Simulation summary

When YCo4Sn12 [Im-3] is calculated with r2SCAN, the Fermi-level density of states is 0.53 per eV per atom.